Computed values

Nd$_4$N$_2$Se$_3$ [C2/c, No. 15] | DFT (r2SCAN) | mean phonon frequency (Nd) 122 cm-1 | mean phonon frequency (N) 451 cm-1 | mean phonon frequency (Se) 126 cm-1
SrMg14NiO16 [P4/mmm] | hybrid DFT (HSE06) | sizes of the largest moments within atomic spheres (Ni) 1.70 μB
ilmenite-type NbLiO$_3$, positive charge carriers (holes) | r²SCAN + SOC | highest power factor over relaxation time (300 K) 32 ×10¹⁰ W/(m K² s) | highest power factor over relaxation time (600 K) 41 ×10¹⁰ W/(m K² s) | highest power factor over relaxation time (900 K) 39 ×10¹⁰ W/(m K² s)
In$_2$AgSr$_2$ [Amm2, No. 38] | DFT (r2SCAN) | interband ε2 (3 eV) 9.5 | interband ε2 (5 eV) 4.0
(100) PdLaGeP surface [P4/nmm, No. 129], film 8.3 angstroms in thickness | DFT (r2SCAN) | work function 3.75 eV
Al$_4$Au$_3$MgSr$_2$ [P$\bar{4}$m2, No. 115] | DFT (r2SCAN) | bulk modulus 72 GPa
BaPd4Ga8 [I4/mmm] | DFT (r2SCAN) | unscreened plasma energy of free electrons 4.27 eV | least unscreened plasma energy over polarisations 3.30 eV | lowest plasmon 13.21 eV | plasmonic quality −ε1/ε2 at 633 nm 0.11 | sunlight absorbed by an opaque piece 36 % | daylight through a 10 nm film 18 %
Mg$_2$OSe [Pmmn, No. 59], Cl atom occupying an O lattice site | hybrid DFT (HSE06) | transition level above valence band (+1/0) 3.55 eV | transition level below conduction band (+1/0) 0.02 eV
RhAsSe [P2$_1$3, No. 198] | r²SCAN + SOC (remark: The undoped crystal's own electrons and holes change the coefficient by 10 μV/K or more up to 10¹⁸ per cm³ at 900 K, and the second set's often at heavier doping and lower temperature too. Those values hang on the gap, and on giving electrons and holes the same relaxation time. r2SCAN usually makes a gap too narrow. HSE06 gives these bands a gap of 1.47 eV) | undoped Seebeck coefficient (600 K) 380 μV/K | undoped Seebeck coefficient (900 K) 231 μV/K
Ag$_2$SrGeSe$_2$S$_2$ [C2, No. 5] | r²SCAN + SOC (remark: The undoped crystal's own electrons and holes change the coefficient by 10 μV/K or more up to 10¹⁸ per cm³ at 900 K, and the second set's often at heavier doping and lower temperature too. Those values hang on the gap, and on giving electrons and holes the same relaxation time. r2SCAN usually makes a gap too narrow. HSE06 gives these bands a gap of 1.09 eV) | undoped carriers of each sign (300 K) 5.2e+13 per cm³ | undoped carriers of each sign (600 K) 5.9e+16 per cm³ | undoped carriers of each sign (900 K) 8.8e+17 per cm³
Cd$_4$NaCs$_3$Te$_6$ [F222, No. 22] | hybrid DFT (HSE06) | calculated band gap 2.36 eV
AlGa$_2$Hf$_2$ [Fdd2, No. 43], neutral Ga-on-Al antisite, simulation box of 30 atoms | DFT (r2SCAN) | density of states within about 0.4 eV of the Fermi level 0.450 states/eV per atom
WZ InP, In vacancy, under the most favorable growth conditions for the defect | r²SCAN+rVV10 with HSE06 band edges | formation energy with Fermi level at valence band top (charge +1) 2.17 eV | formation energy with Fermi level at valence band top (charge 0) 3.09 eV | formation energy with Fermi level at valence band top (charge -2) 5.26 eV | formation energy with Fermi level at valence band top (charge -3) 6.04 eV
Sr4CoNbO8 [Cmmm] | r²SCAN+U | hole mass (along a) 0.99 m_e | hole mass (along b) 1.9 m_e | hole mass (along c) 21 m_e
Mg2SnSiN4 [I-4], -1.5% biaxial strain in the (001) plane | DFT (PBEsol) | static dielectric constant 9.4
NaHgBr3 [Pm-3m] | DFT (r2SCAN) | density 4.521 g/cm³ | mean distance to the nearest neighbour 3.000 Å | lattice constant a 5.542 Å | mean distance from the Na site to its 12 nearest neighbours 3.918 Å
(001) SnHgK$_2$Se$_4$ surface [I$\bar{4}$2m, No. 121], film 10.4 angstroms in thickness | DFT (PBEsol) | calculated band gap 0.30 eV; vs observed: bulk SnHgK2Se4 (tetragonal): band gap 2.01 eV
vacancy-ordered double perovskite Cs$_2$TeI$_6$ | r²SCAN+rVV10 | formation energy -0.95 eV per atom
Fe$_9$LaSi$_4$ [I4/mcm, No. 140] | DFT (r2SCAN) | resistivity times mean free path along worst axis 20.6 ×10⁻¹⁶ Ω m² | spin polarisation of current 59 %
Ti$_2$Fe$_2$O$_7$ [C2/m, No. 12] | hybrid DFT (HSE06) | volume 12.2 Å³ per atom
SrMgMnP$_2$O$_8$ [P$\bar{1}$, No. 2] | r²SCAN+U | magnetic moment 0.00 μB per atom
Ge4Sb2Te7 [R-3m] | GW (G0W0 from HSE06) | calculated band gap 0.59 eV
wolframite-type TaScO$_4$ [P2/c, No. 13], Pb atom occupying a Sc lattice site, 1 in every 4 substituted | DFT (PBEsol) | calculated widest gap near the Fermi level 2.106 eV | calculated gap between filled and empty levels 0.000 eV
Al$_8$Ta [I4/mmm, No. 139] | DFT (PBEsol) | density of states within about 0.2 eV of the Fermi level 0.565 states/eV per atom